DFT results

| Compound | Symmetry | Method | Result |
|---|---|---|---|
| HSbTe2 | C2/m, No. 12 | PET-OMat-S+D3(BJ) (machine-learned potential) | cell volume 431.4 Å³; number of atoms in the cell 16 |
| Ba3Sc4O9 | R-3, No. 148 | PBEsol | unit-cell volume (hexagonal axes) 680.3 Å³; number of atoms in the cell 48; volume per atom 14.17 Å³ |
| Cr15Ta16TeO88 | R3m, No. 160 | r2SCAN+rVV10 | conventional cell volume (hexagonal axes, 360 atoms) 5087 Å³ |
| half-Heusler MgAuSn | - | r2SCAN | unit cell volume (12 atoms) 267.0 Å³ |